{"formula": "monoclinic Ni1 O12 P4 Zn1", "sg": "C2/c", "xc": "r²SCAN+U", "cell volume (72 atoms) [Å³]": 840.2, "volume per atom [Å³]": 11.67}
{"formula": "Ru2Co4Cu", "sg": "R3m", "xc": "MACE-MPA-0 (machine-learned potential)", "cell volume (hexagonal axes) [Å³]": 255.0, "number of atoms in the cell": 21}
{"formula": "orthorhombic Al1 As4 B2 Ga1", "sg": "Pmm2", "xc": "DFT (LDA)", "cell volume [Å³]": 163.3, "number of formula units Z": 1, "volume per atom [Å³]": 20.41}
{"formula": "K2CaGe2S4", "sg": "C2/m", "xc": "DFT-r2SCAN", "cell volume [Å³]": 447.4, "number of formula units Z": 2, "volume per atom [Å³]": 24.86}
{"formula": "orthorhombic Al3 Ni5", "sg": "Cmmm", "xc": "PET-OMat-S (machine-learned potential)", "cell volume [Å³]": 185.8, "number of atoms in the cell": 16, "volume per atom [Å³]": 11.61}
{"formula": "tetragonal Si3 Tc2 Zn1", "sg": "P4/nmm", "xc": "DFT-r2SCAN", "cell volume (12 atoms) [Å³]": 158.4}
{"formula": "cubic As1 Sr4", "sg": "Pm-3m", "xc": "DFT (LDA)", "cell volume (Z = 1) [Å³]": 217.3}
{"formula": "cubic Mg1 Sn1 Sr2", "sg": "Fm-3m", "xc": "PET-MAD-S 1.6 (machine-learned potential)", "cell volume [Å³]": 538.7, "number of atoms in the cell": 16}